Simulation summary

1. Hg15Cd16IrO16Se16 (P1): r²SCAN cell volume 1370 Å³, number of formula units Z 1
2. MoCrAsP3 (Cm): HSEsol cell volume (Z = 2) 163.4 Å³